DFT results

Within DFT-r2SCAN, SrAuBi in P4/nmm is found to have a volume of the unit cell of 181.3 Å³ and a number of formula units Z of 2.

Within PET-OMat-S (machine-learned potential), In$_2$Ga$_2$P$_3$Sb in Cmm2 is found to have a cell volume V of 412.8 Å³, a number of atoms in the cell of 16 and a volume per atom of 25.80 Å³.

Within vdW-DF-cx, Heusler alloy Ru$_2$TiGe is found to have a unit-cell volume (16 atoms) of 218.2 Å³ and a volume per atom of 13.64 Å³.

Within DFT-r2SCAN, SrAlSiF in P3m1 is found to have a volume of the conventional unit cell (Z = 1) of 81.92 Å³.

Ag$_2$ZnIn$_2$S$_5$ in P3m1 was studied in PBE+D3(BJ), where its cell volume V (20 atoms) equals 486.4 Å³ and its volume per atom equals 24.32 Å³.

Within DFT-r2SCAN, LiHgSi$_{12}$ in P6/mmm is found to have a unit cell volume (Z = 1) of 405.7 Å³.

MgHg3O4 in P3m1 was studied in DFT (LDA), where its unit cell volume equals 122.9 Å³, its number of formula units Z equals 1 and its volume per atom equals 15.36 Å³.

NiIr$_2$ in P-3m1 was studied in DFT-r2SCAN, where its volume of the unit cell equals 39.63 Å³ and its number of formula units Z equals 1.